ZnIr3B2 in Pmma; r²SCAN; formation energy from the elements -0.29 eV atom⁻¹
TlSiP in R3m; r²SCAN; formation energy from the elements 0.16 eV atom⁻¹